| compound | symmetry | case | method | remark | result |
|---|---|---|---|---|---|
| Au10LaBa | Pmmm | - | r²SCAN | - | electrons per atom (filled shells, Au 5d) 9.7; band centre from the Fermi level (filled shells, Au 5d) -4.66 eV |
| YZrO3 | C2 | - | HSE06 | - | electronic permittivity 5.93; refractive index 2.43; birefringence 0.129; reflectance below the gap 0.174; electronic polarisability 10.3 Å³ per formula unit |
| amorphous In72Zn28 oxide | - | - | r²SCAN+rVV10 | a learned potential made the glass | electronic dielectric constant 4.56; static dielectric constant 15.9 |
| CaTlP3O9 | P-6c2 | - | r²SCAN | - | bulk over shear modulus 2.60; longitudinal sound speed 4.56 km/s; transverse sound speed 2.30 km/s; mean sound speed 2.58 km/s; Debye temperature 308 K; minimum lattice thermal conductivity 0.82 W/(m K) |
| CHO | P-1 | - | HSE06 | - | theoretical band gap 4.37 eV |
| Cs2NaBi | P63/mmc | - | r²SCAN+rVV10 | - | rms displacement along one axis at 0 K (Cs) 0.053 Å; rms displacement along one axis at 0 K (Na) 0.082 Å; rms displacement along one axis at 0 K (Bi) 0.043 Å |
| VCrSe5 | P21/m | - | r²SCAN+rVV10 | - | mean Bader basin volume (Cr) 10.3 Å³; mean Bader basin volume (V) 9.5 Å³; mean Bader basin volume (Se) 25.1 Å³ |
| CuNi9Ti2 | P4/mmm | - | r²SCAN | - | field gradient Vzz (Ti) 0.03 ×10²¹ V/m²; field gradient Vzz (Cu) 0.19 ×10²¹ V/m²; field gradient's asymmetry (Cu) 0.00; quadrupole coupling size (Cu) 1.03 MHz; highest NQR line (Cu) 0.517 MHz |
| SrAl2O7B2 | R-3c | at 300 K | r²SCAN | - | cubic forces at classical thermal displacements percent of harmonic 14 |
| MnRh4Al5 | P4/mmm | - | r²SCAN | - | resistivity times mean free path along worst axis 24.8 ×10⁻¹⁶ Ω m²; spin polarisation of current 17 % |
| HfZrMoAu | P4mm | - | r²SCAN | - | nearest neighbours (Hf–Mo) 2.85 Å; nearest neighbours (Zr–Mo) 2.86 Å; nearest neighbours (Hf–Au) 2.95 Å |
| CoFeTa2TiGeC3 | P4mm | double counting: fixed, bands: r2scan, kelvin: 600 | r²SCAN+DMFT at 600 K with a fixed double counting | - | magnetic ions' share of the states at the poorer edge of the gap by DMFT, taken as 0 if there is no gap or a wide band sets it 0.00 % |